Computed values

TiS2I2 (space group C2/m), sheet, 2 layers; r2SCAN+D3(BJ); energy of cleavage: 0.2 J m-2
NaTaBr₆ (space group C2/m), free-standing 2D crystal, 2-layer-thick film; r2SCAN+D3(BJ); energy of cleavage: 0.2 J m-2
FeNiTe (space group P-3m1), sheet, 1 layer; r2SCAN+rVV10 (remark: doubtful); energy of cleavage: 0.4 J m-2
SbSeCl (space group C2/m), sheet, 4 layers; HSE06+D3; energy of cleavage: 0.2 J m-2
SnPS₃ (space group R-3), free-standing 2D crystal, 3-layer-thick film; r2SCAN+rVV10; energy of cleavage: 0.2 J m-2
PbCdI₄ (space group C2/m), free-standing 2D crystal, 2-layer-thick film; rVV10; energy of cleavage: 0.3 J m-2